According to r²SCAN+D3, IrTeI [F-43m] has a magnetic moment of 0.00 μB per atom.

At the r2SCAN level, orthorhombic Gd2O3 (gadolinia) [Pnma, #62] shows a magnetic moment of 0.00 μB per atom.

According to r2SCAN, rhombohedral BiNaPo2 [R-3m, #166] has a magnetic moment of 0.00 μB per atom.

According to r2SCAN, orthorhombic VCoO3 [Pnma, #62] has a magnetic moment of 0.00 μB per atom.